Calculations on NbTe2 (P-6m2) with r2SCAN+rVV10 yield a N(E_F) with SOC of 0.51 per eV per atom.
With r2SCAN+rVV10, we obtain for a Fdd2 Ag2O3(110)/P6_3/m Si3N4(10-10) junction a work per unit area to separate the interface into two free surfaces of 2.99 J/m², a shortest interfacial contact distance of 1.29 angstrom and an interface dipole potential step ΔV of 0.34 eV.